K2SrCu3F12 in R-3m
functional: HSE06 hybrid DFT
calculated band gap: 0.00 eV

ordered Sr0.8Ca0.2O in I4/m
functional: HSE06 hybrid DFT
calculated min. direct gap: 4.98 eV

Ge, defect pair of substitutional Si and an interstitial F atom
functional: HSE06 hybrid DFT
remark: shallow levels aren't counted
max. stable charge state: 1 e
q_min (most negative stable charge): -1 e

CsPO2S in P-1
functional: r²SCAN+rVV10
magnetic moment: 0.00 μB/atom

Ba3LaO4 in I4/mmm
functional: HSE06 hybrid DFT
remark: doubtful: it includes the strain energy of another functional's geometry
formation energy from the elements: -2.60 eV per atom

Ca3Ge2O7 in Cmc2_1
functional: r2SCAN meta-GGA
bulk modulus B0: 167 GPa

RbPtUSe3 in Cmcm
functional: r²SCAN+rVV10
DOS at EF: 0.43 per eV per atom

FrCdCl3 in Pm-3m
functional: PBEsol+D3(BJ)+SOC
remark: without LO-TO splitting
highest Γ-point phonon frequency: 247 cm^-1

ZrFeIn5 in P4/mmm
functional: r2SCAN meta-GGA
Vzz at the Zr nucleus: -1.56 ×10²¹ V/m²
EFG asymmetry parameter η at the Zr site: 0.00
modulus of the zirconium nuclear quadrupole coupling e²Qq/h: 6.65 MHz
highest-frequency Zr NQR line: 2.00 MHz
Vzz at the Fe nucleus: 1.37 ×10²¹ V/m²
EFG asymmetry parameter η at the Fe site: 0.00

TaCr3Pt12 in P4/mmm
functional: r2SCAN meta-GGA
total DOS at the Fermi energy calculated with SOC: 1.02 per eV per atom
cohesive energy including spin-orbit coupling: 5.42 eV per atom

Ag2HfF6 in P-62m
functional: r²SCAN+SOC
valence-band spin-splitting energy: 0.00 meV
magnitude of the conduction-band spin splitting: 0.00 meV

Cs2RbNpF8 in I-4m2
functional: r2SCAN meta-GGA
valence-band separation Ev1 − Ev2 within the VBM spin channel: 0.00 eV
absolute energy difference between the majority- and minority-spin VBMs: 1.67 eV

InxAl1−xP (x = 0.875)/In0.5Ga0.5As0.875P0.125 heterojunction, pseudomorphic on In0.875Al0.125P(110)
functional: HSE06+SOC
conduction-band offset (In0.5Ga0.5As0.875P0.125 minus In0.875Al0.125P): -0.355 eV
valence-band offset (In0.875Al0.125P minus In0.5Ga0.5As0.875P0.125): -0.474 eV
calculated band gap of In0.875Al0.125P: 1.665 eV
calculated band gap of In0.5Ga0.5As0.875P0.125: 0.836 eV

ordered Hf0.5Zr0.5Si in Amm2, on the lattice of HfZrGa2
functional: DFT (PBEsol)
N(E) within ~0.2 eV of EF: 0.282 states/eV per atom
⟨vF⟩: 4.431 10⁵ m/s
directionally averaged bare plasma frequency: 3.296 eV
direction-averaged resistivity scaling figure of merit (ρ0λ): 26.44 10⁻¹⁶ Ω m²

ZnSeO3 in Pnma, S at the O position, site 8d at 0.19 0.08 0.37
functional: r²SCAN with HSE06 band edges
remark: further charges may be stable
emission linewidth at 300 K for electron capture by the +2 charge state: 0.87 eV

C16 CuAl2
functional: r2SCAN meta-GGA
unscreened plasma energy ħω_pl: 8.7 eV
root-mean-square Fermi velocity: 1.16 ×10⁶ m/s
spin-summed density of states at the Fermi energy: 0.31 per eV per atom
electron–phonon coupling constant λ: 0.41
electron-phonon coupling parameter for transport: 0.39
phonon energy at 50% of the integrated transport EPC strength λtr: 22 meV

MgZn3S2Se2 in Amm2
functional: HSE06 hybrid DFT
calculated minimum direct band gap: 2.843 eV

TiV3Sb2(PO4)6 in P1
functional: r²SCAN+U
B/G: 1.84
longitudinal elastic wave velocity (vl): 6.36 km s⁻¹
transverse speed of sound: 3.57 km s⁻¹
average speed of sound: 3.97 km s⁻¹
Debye characteristic temperature: 500 K
amorphous limit of the lattice thermal conductivity: 1.3 W/(m K)

GaP, P vacancy, in the growth that favours it most
functional: r²SCAN with HSE06 band edges
remark: further charges may be stable
defect formation energy of the +1 charge state for EF at the valence band edge: 1.76 eV
defect formation energy of the 0 charge state for EF at the valence band edge: 2.95 eV
defect formation energy of the -1 charge state for EF at the valence band edge: 4.31 eV
defect formation energy of the -2 charge state for EF at the valence band edge: 6.01 eV
defect formation energy of the -3 charge state for EF at the valence band edge: 8.09 eV

ScSbO4 in Cmmm
functional: r2SCAN meta-GGA
remark: without LO-TO splitting
highest Γ-point phonon frequency: 772 cm^-1

Ti5Sn3 in P6_3/mcm, (11-22) surface plane
functional: r2SCAN meta-GGA
vacuum work function: 4.04 eV

Ba3SrBi2O9 in P-3m1, hole-type charge carriers
functional: r²SCAN+SOC
remark: The undoped crystal's own electrons and holes change the coefficient by 10 μV/K or more up to 10¹⁸ per cm³ at 600 K and up to 10²⁰ at 900 K, and the second set's often at heavier doping and lower temperature too. Those values, of which some even have their sign reversed, hang on the gap, and on giving electrons and holes the same relaxation time. r2SCAN usually makes a gap too narrow
(S²σ/τ)_max at T = 300 K: 29 ×10¹⁰ W/(m K² s)
(S²σ/τ)_max at T = 600 K: 44 ×10¹⁰ W/(m K² s)
(S²σ/τ)_max at T = 900 K: 51 ×10¹⁰ W/(m K² s)

YZr4N5 in Immm, (105) surface plane
functional: r2SCAN meta-GGA
surface energy γ: 1.48 J m⁻²

TeS2 in C2
functional: r²SCAN and r²SCAN+rVV10
remark: signs depend on the cell's orientation
r22: -21.9 pm/V
r61: 5.57 pm/V
r12: 5.38 pm/V
r43: -5.03 pm/V
r32: -4.85 pm/V
r63: 3.69 pm/V

SrOsO3 in Pnma, (100) surface, ending in 2 O over Sr
functional: r2SCAN meta-GGA
vacuum work function: 4.73 eV

BaSrMnO4 in I4mm
functional: r²SCAN+U
bulk modulus B0: 118 GPa

Sr3Ca7Pt4 in C2/m
functional: r2SCAN meta-GGA
Pt 5d orbital occupancy per atom: 9.5
occupied Pt 5d band center relative to the Fermi level: -2.90 eV

Ba2VO4 in P2_1/c
functional: r²SCAN+U
magnetic moment: 0.14 μB/atom

pabstite (BaSnSi3O9), hole-type charge carriers
functional: HSE06+SOC
Seebeck coefficient (1e+18 cm⁻³ doping, 900 K): 790 μV/K
Seebeck coefficient (1e+19 cm⁻³ doping, 900 K): 592 μV/K
Seebeck coefficient (1e+20 cm⁻³ doping, 900 K): 393 μV/K
Seebeck coefficient (1e+21 cm⁻³ doping, 900 K): 195 μV/K

I4/mmm In(110)/Fm-3m HoTe(100) junction
functional: r²SCAN+rVV10
W_sep: 0.979 J m⁻²
shortest distance across the interface: 3.11 angstrom
Φ(In) − Φ(HoTe): 0.843 eV

RbZrS2F in P2_1/m
functional: r²SCAN+rVV10
modulus of the zirconium nuclear quadrupole coupling e²Qq/h: 21.6 MHz
highest-frequency Zr NQR line: 6.41 MHz
Vzz at the F nucleus: 3.31 ×10²¹ V/m²
EFG asymmetry parameter η at the F site: 0.03

InGa3Al2P6 in Pmm2
functional: TASK
remark: doubtful
electron effective mass: 0.31 m_e